Within DFT (r2SCAN), GdMn3B2 in P6/mmm is found to have a density of 7.62 g/cm^3, a cohesive energy of 4.65 eV atom⁻¹ and a DOS at EF of 0.73 per eV per atom. Within DFT (r2SCAN), Li2Zr5S8 in C2/m is found to have a photon-energy span of the optically clear window above the lowest-lying plasmon mode of 0.00 eV, a photon-energy span of the hyperbolic band of 0.00 eV, a CIELAB chroma of 33, a CIE L* of 54, an a* (redness/greenness) of 33 and a CIE b* of 3. Within DFT (r2SCAN), RbAgCuF5 in C2/c is found to have a density of 4.76 g/cm^3, an energy above the convex hull of competing phases of 30 meV/atom, a cohesive energy of 3.46 eV atom⁻¹ and a DOS at EF of 0.14 per eV per atom. Hf2In3CCl2 in P-3m1 was studied in r2SCAN+rVV10, where its magnetic moment equals 0.00 μB per atom. L12 Sc3In was studied in DFT-PBEsol, where its elastic constant C44 equals 44.21 GPa, its Poisson's ratio νH in the Hill approximation equals 0.271, its polycrystalline P-wave velocity equals 4.946 km/s, its speed of sound (shear waves, polycrystal) equals 2.772 km/s and its Debye temperature from elastic wave velocities equals 326.8 K. In experiments on Sc3In (P63/mmc), the Debye temperature is 343 K (from elastic constants, sound velocity). Within hybrid DFT (HSE06), In3TaSe4 in I-43m is found to have a computed energy band gap of 2.18 eV. BaCu2P2 in I4/mmm (wavelength: 800, thickness: 10) was studied in DFT-PBEsol, where its reflectance difference between polarizations at 800 nm equals 22 points. Li2TlIn in Fm-3m was studied in linear response in PBEsol, with spin-orbit coupling, where its electron-phonon coupling constant λ including spin-orbit coupling equals 0.75. Pt4Be3 in P4/mmm was studied in DFT-PBEsol, where its electrical resistivity of a square nanowire 8 nm wide at room temperature equals 13.2 μΩ cm. CsCl-type BaTe was studied in r2SCAN+rVV10, where its formation energy equals -1.97 eV atom⁻¹. In experiments on BaTe (Fm-3m), the formation enthalpy is -269.6 kJ/mol. KNiAlF6 in C2/m was studied in r2SCAN+rVV10, where its magnetic moment equals 0.00 μB per atom. Within VASP (PBEsol), GaAs with 10^18.83 beryllium dopant atoms per cubic centimetre, synthesized at 800 °C with the anion share set to 0.52 is found to have a base-10 logarithm of the hole concentration per cm³ of 18.83, a log₁₀ of the concentration of compensating charges in cm⁻³ of 13.81, a log₁₀ solid solubility (cm⁻³) of 20.71 and a solute supersaturation Δμ of -0.871 eV.